When YPd7As2 in I4/mmm, tetragonal is calculated with DFT (r2SCAN), the volume of the conventional unit cell is 339.0 Å³, the number of atoms in the cell is 20 and the volume per atom is 16.95 Å³.
When MoSb in P-6m2 is calculated with DFT (PBEsol), the volume of the conventional unit cell (2 atoms) is 38.51 Å³.
When NiMnCl4 in P2/m, monoclinic is calculated with r2SCAN+U+rVV10, the volume of the conventional unit cell (6 atoms) is 128.1 Å³.
When delafossite AgInO2 in R-3m, rhombohedral is calculated with DFT (r2SCAN), the volume of the conventional unit cell (hexagonal axes, Z = 3) is 177.0 Å³.
When Al2Cr2S5 in P1, triclinic is calculated with DFT (r2SCAN), the volume of the conventional unit cell (9 atoms) is 178.2 Å³.
When rock-salt TmAs in Fm-3m is calculated with optB88-vdW, the volume of the conventional unit cell is 187.6 Å³, the number of formula units Z is 4 and the volume per atom is 23.45 Å³.
When IrCu2 in P-3m1, trigonal is calculated with DFT (PBE), the volume of the conventional unit cell (Z = 1) is 39.21 Å³.
When MnFe2O4 in Cm, monoclinic is calculated with r2SCAN+U, the volume of the conventional unit cell (Z = 4) is 309.1 Å³ and the volume per atom is 11.04 Å³.
When Nb2TaVGe2 in Immm, orthorhombic is calculated with SG4, the volume of the conventional unit cell (12 atoms) is 190.9 Å³.
We ran r2SCANh on Zn2OH(OH) in Pmn2_1, orthorhombic and found that its volume of the conventional unit cell (12 atoms) is 127.8 Å³.
When Ta5W3PdS in P4/nmm, tetragonal is calculated with DFT (PBE), the volume of the conventional unit cell is 340.0 Å³ and the number of formula units Z is 2.
We ran r2SCAN+rVV10 on Ba6BiSb2I3 in C2/m, monoclinic and found that its volume of the conventional unit cell is 1092 Å³, its number of formula units Z is 2 and its volume per atom is 45.49 Å³.
When LiNiBO3 in Cc is calculated with PBE+U, the volume of the conventional unit cell is 460.8 Å³, the number of formula units Z is 8 and the volume per atom is 9.600 Å³.
We ran DFT (PBEsol) on SrTbZn2Ga2 in P-3m1 and found that its volume of the conventional unit cell is 129.8 Å³ and its number of formula units Z is 1.
When SrAu2AlSn in P4/nmm, tetragonal is calculated with MACE-MPA-0 (machine-learned potential), the volume of the conventional unit cell is 238.5 Å³, the number of atoms in the cell is 10 and the volume per atom is 23.85 Å³.
We ran DFT (r2SCAN) on Nb5CuB3 in P3m1, trigonal and found that its volume of the conventional unit cell (Z = 1) is 127.0 Å³.
When NbRuRhPt in Pmmm, orthorhombic is calculated with optB88-vdW, the volume of the conventional unit cell (4 atoms) is 60.94 Å³.
We ran OFR2 on SrMgAu2In2 in P-3m1, trigonal and found that its volume of the conventional unit cell is 141.9 Å³ and its number of atoms in the cell is 6.
When Cd3CoSe4 in Amm2, orthorhombic is calculated with PET-OMat-S (machine-learned potential), the volume of the conventional unit cell is 441.6 Å³ and the number of atoms in the cell is 16.
We ran DFT (PBEsol) on MoP in P6_3/mmc, hexagonal and found that its volume of the conventional unit cell is 56.61 Å³ and its number of atoms in the cell is 4.
We ran DFT (PBEsol) on Ga2B2N3P in Amm2, orthorhombic and found that its volume of the conventional unit cell is 161.6 Å³ and its number of atoms in the cell is 16.
When KLuHgF6 in P-6, hexagonal is calculated with DFT (r2SCAN), the volume of the conventional unit cell (9 atoms) is 116.9 Å³.
When Sn4SSe3 in P4/mmm is calculated with DFT (PBEsol), the volume of the conventional unit cell is 204.6 Å³ and the number of formula units Z is 1.
When Ag5Sn3 in Cmcm, orthorhombic is calculated with DFT (r2SCAN), the volume of the conventional unit cell (Z = 4) is 665.3 Å³ and the volume per atom is 20.79 Å³.
We ran vdW-DF2 on half-Heusler ZrPdGe and found that its volume of the conventional unit cell (12 atoms) is 254.8 Å³.
When zinc-blende InAs in F-43m is calculated with r2SCAN0, the volume of the conventional unit cell is 223.3 Å³ and the number of formula units Z is 4.
We ran r2SCAN+rVV10 on BaSrNi4 in Immm and found that its volume of the conventional unit cell is 244.1 Å³, its number of atoms in the cell is 12 and its volume per atom is 20.34 Å³.
When CaMg30MnO32 in P4/mmm, tetragonal is calculated with r2SCAN+U, the volume of the conventional unit cell is 608.6 Å³, the number of atoms in the cell is 64 and the volume per atom is 9.510 Å³.
We ran PET-OMAD-S (machine-learned potential) on Hf2Al in P6_3/mmc, hexagonal and found that its volume of the conventional unit cell is 116.3 Å³ and its number of formula units Z is 2.
We ran PET-OMat-S (machine-learned potential) on In3Sn in I4/mmm, tetragonal and found that its volume of the conventional unit cell is 221.2 Å³, its number of atoms in the cell is 8 and its volume per atom is 27.65 Å³.
We ran BLYP on Y3IrZn2 in P4/mmm and found that its volume of the conventional unit cell is 135.1 Å³ and its number of atoms in the cell is 6.
We ran PET-MAD-S 1.6 (machine-learned potential) on MgSc3Ru2 in P4/mmm, tetragonal and found that its volume of the conventional unit cell (6 atoms) is 113.7 Å³.